According to r²SCAN+rVV10, Cr5B3(101) (I4/mcm) with a TiAl3(001) (I4/mmm) overlayer, lattice match 2 has a work of separation W_sep of 4.99 J/m2, a minimum distance across the interface d_min of 2.21 Å and a junction contact potential of -0.588 eV.
At the r²SCAN+rVV10 level, MoTe2(0001) (P63/mmc) with a FeSi(100) (P213) overlayer shows a work of separation W_sep of 1.15 J/m2, a minimum distance across the interface d_min of 2.44 Å and an interface dipole barrier of 0.311 eV.
According to r²SCAN+rVV10, P4mm PbTiO3(100) on Fm-3m SrF2(110) has a work of separation W_sep of 1.35 J/m2, a minimum distance across the interface d_min of 2.00 Å and an interface dipole barrier of 0.86 eV.
According to r²SCAN+rVV10, Sc2Se3(001) (Fddd) with a Pd(110) (Fm-3m) overlayer (remark: this method failed a lab check: work of separation) has a work of separation W_sep of 2.11 J/m2.